Calculated properties

## tetragonal ordered CuS0.5Te0.5 (I-42d, no. 122)
LDA results
remark: doubtful: it relaxed to a cell whose proportions differ from the given one's by over 8%
cell volume: 315.6 Å³
number of atoms in the cell: 16

## La2SeO5 (Aem2)
rVV10 results
unit cell volume: 1087 Å³
number of formula units Z: 8

## monoclinic GaAl2N2P (P21, no. 4)
GGA-PBEsol results
unit cell volume: 159.7 Å³
number of atoms in the cell: 12

## LaAg2 (I4/mmm)
optB88-vdW results
unit cell volume: 149.7 Å³
number of formula units Z: 2
volume per atom: 24.95 Å³

## monoclinic TiNbVO6 (P21, no. 4)
r²SCAN results
unit cell volume: 195.5 Å³
number of formula units Z: 2

## C16H16BFeP (P-1)
r2SCAN+rVV10 results
volume of the unit cell: 670.6 Å³
number of formula units Z: 2
volume per atom: 9.580 Å³

## tetragonal NaAg2PS4 (I-42m, no. 121)
PET-OMat-S (machine-learned potential) results
unit cell volume (16 atoms): 366.5 Å³

## YSc2N3 (C2/m)
MACE-MPA-0+D3(BJ) (machine-learned potential) results
conventional cell volume (24 atoms): 296.6 Å³
volume per atom: 12.36 Å³